First-principles data

Zr3NiRhIrAl3 [P-6] was studied in r2SCAN, where its shear modulus equals 65.2 GPa, its Young's modulus equals 172 GPa, its Poisson ratio equals 0.32, its density equals 7.79 g/cm³, its hydrostatic bulk modulus equals 161 GPa and its universal anisotropy index equals 1.4.
Ca2NiZn3Ga4 [P-4m2] was studied in r2SCAN, where its shear modulus equals 30.3 GPa, its Young's modulus equals 79.6 GPa, its Poisson ratio equals 0.31, its density equals 5.60 g/cm³, its hydrostatic bulk modulus equals 70.2 GPa and its universal anisotropy index equals 0.30.
Within r2SCAN, Co6BeSi12 [C2/m] is found to have a shear modulus of 70 GPa and a Young's modulus of 189 GPa.
Within r2SCAN, TiTaPd2 [P4/mmm] is found to have a shear modulus of 72.7 GPa, a Young's modulus of 194 GPa, a Poisson ratio of 0.33, a density of 11.7 g/cm³, a hydrostatic bulk modulus of 193 GPa and a universal anisotropy index of 2.1.
CaRh3Ga2 [P6/mmm] was studied in PBEsol, where its shear modulus equals 69 GPa and its Young's modulus equals 177 GPa.
antifluorite Rb2O [Fm-3m] was studied in r2SCAN, where its shear modulus equals 11 GPa and its Young's modulus equals 28 GPa.
Within r2SCAN, Sr2Pd4As3P [P-4m2] is found to have a shear modulus of 31.7 GPa, a Young's modulus of 85.9 GPa, a Poisson ratio of 0.35, a density of 7.27 g/cm³, a hydrostatic bulk modulus of 97.0 GPa and a universal anisotropy index of 0.12.
NiSn [Pbam] was studied in r2SCAN, where its shear modulus equals 60.4 GPa, its Young's modulus equals 157 GPa, its Poisson ratio equals 0.30, its density equals 9.01 g/cm³, its hydrostatic bulk modulus equals 130 GPa and its universal anisotropy index equals 0.24.
Within r2SCAN, ScHfSi2 [Amm2] is found to have a shear modulus of 87 GPa and a Young's modulus of 213 GPa.
cubic perovskite lithium barium hydride was studied in r2SCAN, where its shear modulus equals 41 GPa and its Young's modulus equals 91 GPa.
Within r2SCAN, Rh7Ga [Fm-3m] is found to have a shear modulus of 133 GPa, a Young's modulus of 342 GPa, a Poisson ratio of 0.28, a density of 12 g/cm³, a hydrostatic bulk modulus of 263 GPa and a universal anisotropy index of 0.44.
Within r2SCAN, Ba2HfOS3 [Immm] is found to have a shear modulus of 38.8 GPa, a Young's modulus of 99.1 GPa, a Poisson ratio of 0.28, a density of 5.53 g/cm³, a hydrostatic bulk modulus of 72.8 GPa and a universal anisotropy index of 1.4.